First-principles data

Crystal & Space group & Method & Energy offset between the first and second valence bands [eV] \\
\hline
BaSmTcN4 & P21/m & DFT-r2SCAN & 0.23 \\
SnBrCl & Pnma & r2SCAN+rVV10 & 0.00 \\